* iron dinitride (FeN<sub>2</sub>) in Pnnm, orthorhombic: PBEsol total magnetic moment 0.07 μB per formula unit
* Cu5 Ge3 La1 in Cmcm, orthorhombic: r2SCAN total magnetic moment 0.00 μB per formula unit